Computed values

crystal & space group & method & result \\
\hline
BeCsF$_6$Hg & C2, #5 & r2SCAN+SOC & orbital moments (spins along [0.58 0 1], Hg) 0.033 μB; orbital moments (spins along [1 0 −0.43], Hg) 0.124 μB \\
SrAg2PbCl6 & R-3 & r2SCAN+rVV10 & field gradient Vzz (Ag) 1.11 ×10²¹ V/m²; field gradient's asymmetry (Ag) 0.01; field gradient Vzz (Sr) 0.99 ×10²¹ V/m²; field gradient's asymmetry (Sr) 0.00; quadrupole coupling size (Sr) 7.30 MHz; highest NQR line (Sr) 1.22 MHz \\
BeSe & P6$_3$mc, #186 & r²SCAN & lattice thermal conductivity along a at 300 K by the Boltzmann equation in r2SCAN 79.91 W/(m K); lattice thermal conductivity along b at 300 K by the Boltzmann equation in r2SCAN 79.91 W/(m K); lattice thermal conductivity along c at 300 K by the Boltzmann equation in r2SCAN 63.67 W/(m K); free path beyond which half of the heat is carried at 300 K by the Boltzmann equation in r2SCAN 117.5 nm; mean lattice thermal conductivity with one isotope of each element at 300 K by the Boltzmann equation in r2SCAN 167.44 W/(m K); share of the heat-carrying phonons' scattering that is by four-phonon collisions at 300 K by the Boltzmann equation in r2SCAN 7.1 % \\
Cd$_4$MgSe$_5$ & I$\bar{4}$m2, #119 & r²SCAN & electron effective mass 0.13 m_e \\